Computed values

## tetragonal La2Ir3CuP4 in P-4m2
r²SCAN results
elastic stiffness constant C11: 251 GPa
elastic stiffness constant C12: 108 GPa
elastic stiffness constant C13: 123 GPa
elastic stiffness constant C33: 250 GPa
elastic stiffness constant C44: 79.6 GPa
elastic stiffness constant C66: 54.0 GPa

## monoclinic AlRuO4 in P21/c, (001)-oriented surface, top layer 2 O, then AlRu
r²SCAN results
atom-projected moment m of the Ru atoms closest to the surface: 1.23 Bohr magnetons

## rhombohedral Ca4NiO6 in R-3c, (10-11)-oriented surface, top layer Ca, then O, from the bulk band edges
HSE06 results
surface electron affinity: 2.76 eV

## orthorhombic CaRhBi3 in Amm2
r²SCAN+rVV10 results
width of the photon-energy range with hyperbolic dispersion: 0.00 eV
mean imaginary dielectric constant ε₂ due to interband transitions at wavelengths of 800 to 2500 nm: 37

## Ba3P4(110) [Fdd2] deposited on cadmium tin arsenide (100) [I-42d]
r²SCAN+rVV10 with HSE06 band edges results
Ev(film) - Ev(substrate): -0.168 eV
Ec(film) - Ec(substrate): 0.712 eV

## cubic Cu3TaTe4 in P-43m
r²SCAN+rVV10 results
bulk/shear modulus ratio: 1.52
longitudinal acoustic velocity: 3.16 km/s
vt: 1.87 km/s
Debye-averaged speed of sound: 2.07 km/s
T_Debye: 209 K
glass limit of κ_lat: 0.44 W/m-K

## C8H26Al2N4 in P-1, at 1.5 GPa
HSE06+D3 results
cell length a: 5.849 Å
b lattice parameter: 6.597 Å
cell parameter along the c axis: 8.335 Å
mass per unit volume: 1.287 g cm⁻³
mean distance to the closest neighbouring atom: 1.178 Å
min. H–1NN distance: 1.089 Å

## Nb2WMo in F-43m
r²SCAN results
niobium 4d density of states at the Fermi energy per eV per niobium atom: 0.55
tungsten 5d density of states at the Fermi energy per eV per tungsten atom: 0.38
molybdenum 4d density of states at the Fermi energy per eV per molybdenum atom: 0.42

## triclinic TlPbTiBr6 in P1
r²SCAN+U+rVV10 shifted to the HSE06 gap results
calculated absorption edge offset above Eg: 0.12 eV
direct optical absorption onset E_onset at 10 μm⁻¹: 3.92 eV
coefficient of direct absorption for 589 nm light: 0.00 per μm
ideal solar conversion efficiency of a 0.5 micron thick PV cell without phonon-assisted absorption: 5.8 %

## silica(10-10) [P3221] deposited on ZnPdF6(01-12) [R-3]
r²SCAN+rVV10 results
shortest interfacial contact distance: 1.60 Å

## V3Mn2Fe in P-3m1, double counting: fixed, bands: pbesol, kelvin: 600
PBEsol+DMFT at 600 K with a fixed double counting, paramagnetic results
PM-state E_gap (DMFT): 0.0 eV
effective mass enhancement from dynamical mean-field theory: 1.83
DMFT electronic specific heat coefficient per formula unit: 41.9 mJ/(mol K²)
maximum persistent local magnetic moment along one axis in the paramagnetic state (DMFT): 0.92 Bohr magnetons
maximum instantaneous local moment along a single axis (DMFT): 2.00 Bohr magnetons

## orthorhombic Ba2Sn in Pnma, nitrogen-on-tin substitution (N_Sn)
HSE06 results
trap level Et − Ev (+1/0): 0.21 eV
trap depth Ec − Et (+1/0): 0.15 eV